Simulation summary

Cd2Pb2Sb3P (space group C2) / DFT-PBEsol / mean distance from the Pb site to its 4 nearest neighbours 2.845 Å